Within r2SCAN+rVV10, Im-3m Na(110) on Fm-3m Ir(111), fit 3 is found to have an interfacial work of separation of 1.87 J m-2, a shortest interatomic distance across the interface of 2.78 angstrom and a contact potential difference Φ(Na) − Φ(Ir) of -2.75 eV.

Within r2SCAN+rVV10, Ti0.9Ge0.1O2 glass (remark: a learned potential made the glass) is found to have an electronic dielectric constant ε_el of 5.41 and a static dielectric constant of 28.1.

Within hybrid DFT (HSE06), a (0001)-oriented rhombohedral Pt3Ca2O8 surface in R-3m, rhombohedral (outermost layer Ca, subsurface 3 O, from the bulk band edges) is found to have a surface ionization energy of 4.08 eV.

Within DFT (r2SCAN), tetragonal Pd7P2Te in I4/mmm, tetragonal is found to have a DOS at E_F of 0.53 per eV per atom.

Within DFT-PBEsol, monoclinic In4ScLuS8 in C2/m, monoclinic (-1% (010) biaxial strain) is found to have a softest optical mode frequency at q = 0 (negative if unstable) of 47.10 1/cm.

Within DFT (r2SCAN), tetragonal SiO2 in I-42d, tetragonal is found to have a lattice parameter a of 4.949 angstrom and a unit cell dimension c of 7.313 angstrom. Experimentally, it has a = 5.07, c = 7.17 Å (β-cristobalite).

tetragonal Hg2KRb2Cl7 in I4/mmm, tetragonal was studied in r2SCAN+rVV10, where its V_zz(Rb) equals -1.89 ×10²¹ V/m², its EFG asymmetry parameter η at the Rb site equals 0.00, its Rb quadrupolar coupling constant C_Q (absolute value) equals 6.10 MHz, its highest ν_NQR(Rb) equals 3.05 MHz, its V_zz(K) equals 0.29 ×10²¹ V/m² and its EFG asymmetry parameter η at the K site equals 0.00.

monoclinic K2SiS3 in C2/m, monoclinic was studied in r2SCAN+rVV10, where its nearest-neighbour Si–S distance equals 2.07 angstrom and its nearest-neighbour K–S distance equals 3.11 angstrom.

a (010)-oriented orthorhombic CuPS surface in Pnma, orthorhombic (film 3.5 angstroms in thickness) was studied in r2SCAN+rVV10, where its surface ionization energy equals 5.35 eV.

orthorhombic Ta3AgO8 in Ibam, orthorhombic (temperature: 600 K) was studied in DFT (r2SCAN), where its lattice component of thermal conductivity (κ_l) equals 2.2 W m⁻¹ K⁻¹, its isotopically pure κ_ph equals 2.2 W m⁻¹ K⁻¹, its lattice contribution to the thermal conductivity with 100 nm grains equals 2.1 W m⁻¹ K⁻¹, its thermal diffusivity due to phonons equals 0.63 mm²/s, its volumetric heat capacity at constant volume equals 3.43 MJ/(m³ K) and its heat-capacity-weighted mean anharmonic linewidth relative to frequency (%) equals 7.2.

rhombohedral TbNaSe2 in R-3m, rhombohedral was studied in MACE-MPA-0 (machine-learned potential), where its volume equals 26.4 Å3/atom.

RbCaSbI6 in P312 (-0.75% biaxial strain in the (0001) plane) was studied in hybrid DFT (HSE06), where its softest optical mode frequency at q = 0 (negative if unstable) equals 18.37 1/cm.

Within r2SCAN+rVV10, rhombohedral La2N in R-3m, rhombohedral is found to have a calculated electronic band gap of 0.00 eV.

Within MS0, trigonal Al2CaSi2O8 in P-3, trigonal is found to have a calculated lowest direct bandgap of 5.735 eV.

Holes in Ca2PdF6 in Cmce was studied in HSE06 + spin-orbit coupling (remark: The holes are so heavy that they may hop rather than move in bands, which the calculation assumes), where its thermopower at 600 K for a doping level of 1e+18 cm⁻³ equals 822 μV K⁻¹, its thermopower at 600 K for a doping level of 1e+19 cm⁻³ equals 623 μV K⁻¹, its thermopower at 600 K for a doping level of 1e+20 cm⁻³ equals 424 μV K⁻¹ and its thermopower at 600 K for a doping level of 1e+21 cm⁻³ equals 222 μV K⁻¹.

cubic Co21Sc2B6 in Fm-3m, cubic was studied in DFT (r2SCAN), where its volume expansion upon H insertion equals 4.3 %, its average binding energy of interstitial H equals -0.21 eV, its moles of H atoms taken up per mole of host formula units equals 6, its energy above the convex hull of competing phases when fully loaded with hydrogen equals 120 meV atom⁻¹ and its volume increase per H atom equals 2.09 Å3.

Within r2SCAN with HSE06 band edges, crystalline NbTiC2/amorphous HfSiO4, interfacial oxygen 4.5 nm⁻² (remark: a learned potential made the glass; doubtful) is found to have a φ_Bp of 4.548 eV.

Within DFT (r2SCAN), monoclinic CePbF6 in P2/c, monoclinic is found to have a Pb 6s PDOS per atom integrated over occupied states of 1.9, a Pb 6s-band center vs. VBM (occupied states) of -3.88 eV, a Pb 6p PDOS per atom integrated over occupied states of 0.6, a Pb 6p-band center vs. VBM (occupied states) of -3.16 eV, a Ce 5d PDOS per atom integrated over occupied states of 1.1 and a Ce 5d-band center vs. VBM (occupied states) of -3.34 eV.

largely disordered Ta3Ba/amorphous Al2O3, interfacial oxygen 2 nm⁻² was studied in DFT (r2SCAN) (remark: a learned potential made the glass; this method failed its lab check), where its effective work function equals 3.098 eV.

Within r2SCAN+rVV10, tetragonal Nd4GeS3 in I4/mmm, tetragonal is found to have a volume of 24.7 Å3/atom.

LaZnGe in P63/mmc was studied in DFT (r2SCAN), where its elastic shear modulus equals 50.6 GPa, its modulus of elasticity equals 124 GPa, its ν equals 0.22, its calculated density equals 6.62 g/cc, its bulk modulus (K) equals 74.0 GPa and its universal anisotropic index equals 0.62.

Mg3Te2S in Cc (+0.75% biaxial strain in the (001) plane) was studied in PET-MAD-S 1.6 (machine-learned potential), where its volume equals 29.8 Å3/atom.

Within PET-OMat-S (machine-learned potential), tetragonal RhMo2Ti2 in I4/mmm, tetragonal is found to have a softest optical mode frequency at q = 0 (negative if unstable) of 119.1 1/cm.

rhombohedral Ag3Rb3P2 in R-3m, rhombohedral was studied in r2SCAN+rVV10 shifted to the HSE06 gap, where its n(E ⊥ c) at 589 nm equals 3.39 and its RI at 589 nm (along c) equals 2.87.